DFT results

* Ta2O5 (space group #43), cell parameters taken from V2O5: DFT (PBEsol) average Ta-site bond length (4 nearest neighbors) 1.949 Å